First-principles data

CHGNet 0.3.0 (machine-learned potential) gives ThCr2Si2-type BaFe₂As₂ a volume of the unit cell (Z = 2) of 201.3 Å³.

SCAN0 predicts that cubic Be₃CdTe₄ [P4̄3m] has a unit cell volume of 200.7 Å³, a number of atoms in the cell of 8 and a volume per atom of 25.08 Å³.

PBEsol gives cubic CaZrF6 [Fm-3m] a unit cell volume (32 atoms) of 616.5 Å³.

r²SCAN+U predicts that RbVWCl6 [P3m1] has a volume of the unit cell of 265.1 Å³ and a number of atoms in the cell of 9.

WC gives orthorhombic Zn₂Cd₂S₃Se [Pmm2] a volume of the unit cell of 180.4 Å³ and a number of formula units Z of 1.

PBE gives orthorhombic ZrTaMn [Imma] a cell volume V of 208.3 Å³ and a number of atoms in the cell of 12.

PBE gives cristobalite-like BPO₄ a unit cell volume of 131.3 Å³ and a number of atoms in the cell of 12.

r2SCAN gives orthorhombic SrLa₂Au₃ [Cmmm] a conventional cell volume of 324.8 Å³ and a number of formula units Z of 2.

r2SCAN predicts that paramontroseite VO₂ has a volume of the conventional unit cell (Z = 4) of 126.6 Å³.

PET-OMat-S (machine-learned potential) gives trigonal Sn₃Si [P3m1] a unit cell volume of 129.2 Å³ and a number of formula units Z of 1.

r2SCAN predicts that rhombohedral Na₂NiBeGa₄As₃ [R3m] has a conventional cell volume (hexagonal axes, Z = 3) of 636.6 Å³ and a volume per atom of 19.29 Å³.

r2SCAN predicts that Nd6OsTe2 [P-62m] has a volume of the unit cell (Z = 1) of 264.4 Å³.